First-principles data

Formula; Space group; experiment; Theory; Remark; Formation energy per atom [eV per atom]
Au1 C2 Ge1 Sc4; P-6m2; -; r2SCAN; -; -0.73
I2 Sb1 Sc1 Te2; C2/m; -; r2SCAN+D4; -; -0.86
barium aluminum tantalate; P4/mmm; -; LDA; doubtful: it includes the strain energy of another functional's geometry; -3.34
As3 Be1 Ga4 Na2 Ni1; R3m; -; r2SCAN; -; -0.44
Ag1 Al2 Pd1; P4/mmm; -; r2SCAN; -; -0.46
Al2 C1 O1 Sc6; Fm-3m; -; r2SCAN; -; -1.17
Cu1 Zn1; C2/m; Cu1 Zn1 (Pm-3m): formation enthalpy = -23 kJ/mol; r2SCAN; -; -0.09
Ca3Te2Se; P-3m1; -; r2SCAN+rVV10; -; -2.04
As1 Cr2 O6; P42/mnm; -; r2SCAN+U; -; -1.92
Ca1 Fe1 S6 Sc2; R-3; -; r2SCAN; -; -1.50
Ag1 Ba12 Pd6; Im-3; -; r2SCAN; -; -0.40
ZnPb4Te2Se3; Cm; -; HSE06; -; -0.50